First-principles data

formula & space group & theory & remark & net magnetic moment [μB/formula unit] \\
\hline
K3GdI3Cl3 & R3 & r2SCAN+rVV10 & the magnetic order is undecided & 7.0 \\
Ag2CdGeTeSe3 & P1 & r2SCAN+rVV10 & - & 0.00 \\